Simulation summary

Calculations on pyrite-type RhSe2 with PET-OMAD-S (machine-learned potential) yield a unit cell volume (12 atoms) of 214.5 Å³.
With LDA, we obtain for Ag2PdSn [Pmmn] a volume of the conventional unit cell (8 atoms) of 133.3 Å³.
With r2SCAN, we obtain for Au4O5Te [I-4m2] a conventional cell volume (Z = 2) of 316.8 Å³ and a volume per atom of 15.84 Å³.
With r2SCAN+U+rVV10, we obtain for Ca2Ni3O8 [C2/m] a volume of the unit cell (Z = 2) of 284.4 Å³.
With PBEsol, we obtain for tetragonal Ba3CoN2O [P4/mmm] a volume of the conventional unit cell of 143.7 Å³ and a number of atoms in the cell of 7.
With AM05, we obtain for monoclinic Sn3Ge3S2Te4 [Cm] a volume of the unit cell of 639.3 Å³ and a number of formula units Z of 2.
Calculations on LiMnPO4·6H2O [R3] with r2SCAN+U+rVV10 yield a unit cell volume (hexagonal axes, Z = 3) of 606.8 Å³.
With r2SCAN+rVV10, we obtain for orthorhombic Hf4Nb4InSn [Cmmm] a volume of the conventional unit cell of 399.4 Å³, a number of formula units Z of 2 and a volume per atom of 19.97 Å³.
With PET-OMAD-S (machine-learned potential), we obtain for rhombohedral Y2GeS [R-3m] a cell volume V (hexagonal axes) of 271.1 Å³ and a number of atoms in the cell of 12.
With Stillinger-Weber (force field), we obtain for Hg2SSe [P3m1] a unit-cell volume of 425.1 Å³ and a number of atoms in the cell of 16.
Calculations on monoclinic BaTa2O6 [C2/m] with r2SCAN yield a volume of the unit cell (18 atoms) of 282.1 Å³ and a volume per atom of 15.67 Å³.
Calculations on triclinic CsScSnS4 [P-1] with HSEsol yield a unit cell volume of 394.2 Å³, a number of formula units Z of 2 and a volume per atom of 28.16 Å³.
With LDA, we obtain for W5MoN6 [P3m1] a cell volume (12 atoms) of 136.8 Å³.
Calculations on monoclinic PbZnCd2SSe3 [Pm] with PBEsol yield a conventional cell volume (Z = 1) of 216.6 Å³.
With PBEsol, we obtain for orthorhombic Mg2In [Pnma] a cell volume V (Z = 4) of 267.4 Å³.
Calculations on tetragonal Ta2Ir [I4/mmm] with PBEsol yield a cell volume (Z = 2) of 99.10 Å³.